DFT results

crystal, space group, method, distance to the next valence band [eV]
monoclinic V₂PdO₆, C2/c, r2SCAN, 0.53
trigonal ZnLi₂S₂, P3m1, r2SCAN, 0.04
cubic ErKFr₂Cl₆, Fm-3m, r2SCAN+rVV10, 0.00
monoclinic Sr₃Cs₂I₈, C2/m, r2SCAN+rVV10, 0.00
ZnCl2, Pna21, r2SCAN+rVV10, 0.00
orthorhombic CaH₂F₄, Fddd, r2SCAN, 0.05
Mg2CdAs2, P3m1, r2SCAN, 0.04
triclinic C₁₀H₉N₃O₂S, P-1, r2SCAN+rVV10, 0.21